First-principles data

* Bi3NaO4Cl2 (Amm2, No. 38): r2SCAN+rVV10 (remark: without LO-TO splitting) highest-frequency Γ mode without LO–TO splitting 583 cm⁻¹
* ZrN (P63/mmc, No. 194), +3% biaxial strain in (0001), no Poisson relaxation: PBEsol lowest q = 0 optical phonon frequency ν_opt (minus sign if imaginary) 158.3 cm⁻¹
* Na2MgGeS4 (Pc): r2SCAN+rVV10 net spin moment 0.00 μB/atom
* GaIr2Pa (P63/mmc, No. 194): r2SCAN theoretical density 15.70 g/cm³, energy above the convex hull of competing phases 31 meV atom⁻¹, cohesive energy (E_coh) 6.69 eV atom⁻¹, total DOS at the Fermi energy 0.54 per eV per atom
* La2ScGaO6 (R-3): HSE06 computed direct band gap 6.35 eV
* HfZrTi2N4 (P4/mmm): TPSS cell volume per atom 10.8 A^3/atom
* CdCaBr4 (P2/m, No. 10), nanosheet, 2-layer-thick film: LDA energy of cleavage 0.14 J/m2
* TiCs2TeSe2 (Cmcm, No. 63): HSEsol net spin moment 0.00 μB/atom